Simulation summary

## Ta2BiCsO7 in Pmc2_1, no. 26
r²SCAN results
calculated energy band gap: 3.70 eV

## AlW2N in P6_3/mmc, no. 194
PET-OMAD-S (machine-learned potential) results
lowest Γ-point phonon frequency excluding acoustic modes (imaginary reported as negative): 38.13 1/cm

## V2Cr3O8 in P1, no. 1
r²SCAN results
mass per unit volume: 5.00 g/cm³
energy above the convex hull of competing phases: 45 meV/atom
cohesive energy of the solid: 5.76 eV/atom

## Ag3Ni in P-6m2, no. 187
PBEsol results
mass per unit volume: 10.48 g/cm³
average nearest-neighbor distance: 2.687 Å
a-axis lattice constant: 2.775 Å
unit-cell parameter c: 9.083 Å
mean distance between the silver site and the 12 closest atoms: 2.798 Å

## lithium–oxygen complex in Al27Ga9N36
HSE06 configuration-coordinate curves (equal parabolas), with PBE+U band edges corrected to HSE06 results
activation energy for hole capture: 0.181 eV

## Ga2InSb3 in I-4m2, no. 119
PBEsol results
single-crystal elastic constant C44: 32.81 GPa
isotropic Poisson ratio (VRH): 0.272
hardness (Vickers, empirical estimate): 3.904 GPa
polycrystalline P-wave velocity: 3.836 km/s
polycrystalline transverse sound velocity: 2.146 km/s
Debye temperature from elastic constants: 227.5 K

## PtGdP in P-6m2, no. 187
r²SCAN results
largest atomic magnetic moment: 7.09 μ_B
magnetisation μ0M: 1.45 T
magnitude of the spin polarisation of the Fermi-level density of states: 16 %
min(E_non-FM) − EFM: 21 meV per magnetic atom

## NiSb in P6_3/mmc, no. 194, with the lattice vectors of NiAs
r2SCAN+rVV10 results
total magnetic moment per atom: 0.00 Bohr magnetons per atom

## Ti5Ga4 in P63/mcm
r²SCAN results
mass per unit volume: 5.98 g/cm³
energy above the convex hull of competing phases: 18 meV/atom
cohesive energy of the solid: 4.36 eV/atom
N(EF): 0.84 per eV per atom

## KI in Fm-3m, at 3 GPa
PBE results
remark: doubtful: the k-mesh, or the interpolation on it, may be too coarse
average linear CTE at 300 K: 19.61 ×10⁻⁶ K⁻¹
Grüneisen constant γ at 300 K: 1.340
lab value: KI (Fm-3m) at ambient pressure: linear thermal expansion coefficient = 42.6 10⁻⁶/K (313 K), Grüneisen parameter = 1.63 (298 K, thermal expansion)

## AgThSi in P-6m2, no. 187
r²SCAN results
remark: the magnetic order is undecided
total magnetic moment per atom: 0.11 Bohr magnetons per atom

## Cu2Ba3Si4 in P-62m, no. 189
r2SCAN+rVV10 results
V/N: 24.9 Å^3/atom